Computed values

Calculations on Cu on Hg's site in stannite Cu2HgGeS4 (space group I-42m) with r²SCAN with HSE06 band edges yield a (0/-) defect level above the top of the valence band of 0.06 eV and a (0/-) defect level below the bottom of the conduction band of 1.02 eV.